crystal & symmetry & theory & result \\
\hline
Hg$_2$GeSiP$_4$ & I$\bar{4}$, tetragonal & DFT (r2SCAN) & conventional cell volume 347.7 Å³; number of formula units Z 2 \\
CuCoEr & Imma, orthorhombic & DFT-PBEsol & conventional cell volume (Z = 4) 178.6 Å³ \\
CoAl5Te3O18 & P42nm & DFT (r2SCAN) & conventional cell volume 518.9 Å³; number of atoms in the cell 54 \\
ScSi$_2$NbO$_8$ & I$\bar{4}$m2, tetragonal & DFT-PBEsol & conventional cell volume (24 atoms) 248.7 Å³; volume per atom 10.36 Å³ \\
cubic HfRb$_2$I$_6$ & - & SevenNet-l3i5 (machine-learned potential) & conventional cell volume 1652 Å³; number of atoms in the cell 36 \\
monoclinic chromium(III) chloride & - & r2SCAN+U+rVV10 & conventional cell volume (Z = 4) 356.8 Å³ \\
Al$_8$AgNi$_6$Rh & Cmmm, orthorhombic & PET-OMat-S (machine-learned potential) & conventional cell volume 407.5 Å³; number of atoms in the cell 32 \\
Sn$_2$Ni & I4/mcm, tetragonal & r2SCAN+rVV10 & conventional cell volume (12 atoms) 222.1 Å³ \\
defect chalcopyrite zinc gallium telluride & - & DFT-PBE & conventional cell volume (14 atoms) 442.4 Å³ \\
GeNbSbO$_5$ & P1, triclinic & r2SCAN+rVV10 & conventional cell volume (Z = 10) 1048 Å³ \\
Y$_2$La$_3$C & P6$_3$/mmc, hexagonal & DFT-PBEsol & conventional cell volume 336.8 Å³; number of atoms in the cell 12 \\
Nb$_9$C$_8$S$_2$ & P$\bar{3}$m1, trigonal & DFT-PBE & conventional cell volume (Z = 1) 244.7 Å³ \\
NiSe & Fm-3m & DFT-PBEsol & conventional cell volume (Z = 4) 117.8 Å³; volume per atom 14.73 Å³ \\
ilmenite-type VCuO$_3$ & R$\bar{3}$, rhombohedral & MACE-MPA-0 (machine-learned potential) & conventional cell volume (hexagonal axes, Z = 6) 315.6 Å³ \\
pyrochlore Lu2V2O7 & Fd-3m & r2SCAN+U & conventional cell volume 971.5 Å³; number of formula units Z 8 \\
SnSSe & P$\bar{6}$m2, hexagonal & PBE+D3(BJ) & conventional cell volume 137.2 Å³; number of atoms in the cell 6 \\